First-principles data

formula  space group  method  remark  result
Ru₂CoNiAl₂  P2/m, #10  PBE  another spin order may be lower  net magnetic moment 0.93 μB/formula unit
KThIr₃Si₃  P4/nmm, #129  r²SCAN+rVV10  -  magnetic moment 0.00 μB/formula unit
GdSnAl3  I4mm  PBEsol  another spin order may be lower  magnetic moment 6.96 μB/formula unit
RbBiMn₂Cl₈  P1̄, #2  r²SCAN+U+rVV10  -  magnetic moment 0.00 μB/formula unit
MnTe  Pm3̄m, #221  r²SCAN  -  total spin moment 0.00 μB/formula unit
InBO₂  P6̄m2, #187  r²SCAN+rVV10  -  net magnetisation 0.00 μB per formula unit
CrAsO₄  Pnma, #62  r²SCAN+U  the magnetic order is undecided  total spin moment per formula unit 3.0 μB
Zn₂GaPN₄  I4̄, #82  r²SCANh  -  net magnetisation 0.00 μB per formula unit